Computed values

At the PBEsol+DMFT level, SnRuLi2O6 (Pnn2) shows a largest paramagnetic-state d-shell local moment at long times of 1.430 Bohr magnetons and a largest instantaneous d-electron local moment of 2.107 Bohr magnetons.

At the DFT (r2SCAN) level, Zn3PtNi2Hf3 (P-62m) shows a Zn 3d electron count per atom (filled states) of 9.9 and an occupied Zn 3d band center relative to the Fermi level of -7.35 eV.